Calculations on Cu₅In (R32, rhombohedral) with HSE yield a volume of the conventional unit cell (hexagonal axes) of 244.1 Å³ and a number of formula units Z of 3.
With GGA-PBE, we obtain for Na2SO (P31m) a unit-cell volume (Z = 3) of 215.9 Å³ and a volume per atom of 17.99 Å³.
With r²SCAN+U+rVV10, we obtain for CrRuBr₆ (R3, rhombohedral) a conventional cell volume (hexagonal axes) of 633.6 Å³ and a number of atoms in the cell of 24.
With PBE+D3, we obtain for L12 PdCu₃ (Pm3̄m, cubic) a volume of the unit cell of 48.96 Å³, a number of atoms in the cell of 4 and a volume per atom of 12.24 Å³.
With BEEF-vdW, we obtain for Rb2Ag2TiSe4 (C222) a unit cell volume (Z = 2) of 557.2 Å³.
Calculations on Hf₂PTe (P6₃/mmc, hexagonal) with r²SCAN yield a unit-cell volume of 167.0 Å³ and a number of formula units Z of 2.
With PBEsol+D3, we obtain for MgAs₂ (I4₁22, tetragonal) a volume of the unit cell (12 atoms) of 275.9 Å³.
Calculations on Pb2TeS (R-3m) with optB88-vdW yield a unit cell volume (hexagonal axes) of 369.5 Å³ and a number of atoms in the cell of 12.
With r²SCAN+rVV10, we obtain for Sb₄As₂Te₃ (P3̄m1, trigonal) a unit cell volume of 259.6 Å³ and a number of formula units Z of 1.
With r²SCAN, we obtain for Na₂Sc₂TcO₆ (C2/m, monoclinic) a volume of the unit cell of 275.9 Å³ and a number of atoms in the cell of 22.
Calculations on C5H7N11O6 (P-1) with PET-OMAD-S+D3(BJ) (machine-learned potential) yield a conventional cell volume of 575.9 Å³ and a number of atoms in the cell of 58.
With HSE, we obtain for Mg₃Cd₃Se₅Te (P3m1, trigonal) a cell volume (Z = 1) of 344.2 Å³.
With r²SCAN+rVV10, we obtain for Li₃Mn₂AsTe₂ (P4/nmm, tetragonal) a cell volume of 355.0 Å³ and a number of formula units Z of 2.
With PET-OMat-S (machine-learned potential), we obtain for Rh₅Au (P4/mmm, tetragonal) a unit cell volume of 88.18 Å³ and a number of formula units Z of 1.
With r²SCAN+rVV10, we obtain for Cu₃TaSe₄ (P4̄3m, cubic) a unit-cell volume of 176.8 Å³ and a number of atoms in the cell of 8.
With r²SCAN+rVV10, we obtain for VMo₃Se₈ (Imm2, orthorhombic) a unit cell volume of 492.5 Å³, a number of atoms in the cell of 24 and a volume per atom of 20.52 Å³.